r²SCAN predicts that VScC₂ in R3̄m (non-spin-polarized) has a volume per atom of 10 Å3/atom. WC gives wurtzite InN (under uniaxial strain of +0.75% in the [11̄00] direction) a computed energy gap of 0.0 eV. As measured, unstrained InN (wurtzite, P63mc) has a band gap of 0.7 eV (298 K, approximate). r²SCAN predicts that beta-Sn (+2.4% (001) biaxial strain, out-of-plane dimension fixed) has a min. optical phonon freq. at Γ (imag. as negative) of 44.72 1/cm. r2SCAN+rVV10 predicts that BaHCl in P4/nmm has a highest zone-centre vibrational wavenumber excluding the longitudinal-optical (LO) shift of 910 1/cm, a frequency of the most intense IR-active mode of 747 1/cm, a strongest IR peak intensity normalized to the sum of all IR intensities of 65 %, a maximum IR mode intensity of 2156 km/mol per formula unit and a total IR intensity per unit volume of 48.01 km/mol per Å³. r2SCAN+rVV10 gives BeCN2 in Cmc21 a ΔE_f of -0.6 eV/atom. r²SCAN gives HgY₂O₂Cl₄ in P2₁ a mass per unit volume of 4.41 g cm⁻³, a ΔE vs. competing phases of 33 meV per atom and an atomisation energy per atom of 4.70 eV/atom. r2SCAN+rVV10 gives BiBaCs in P6̄2m a ΔE_f of -0.8 eV/atom. MACE-MPA-0+D3(BJ) (machine-learned potential) predicts that wurtzite BP has a second-order elastic constant C44 of 81.66 GPa.